Q: What does hybrid DFT (HSE06) give for Li2CaSiO4 (lithium calcium silicate) (space group No. 121)?
A: The calculated direct band gap is 7.73 eV.

Q: What does r2SCAN+rVV10 give for I41md NbP(001) on I4/m Hf5Te4(110)?
A: The minimum interfacial distance is 2.67 Å.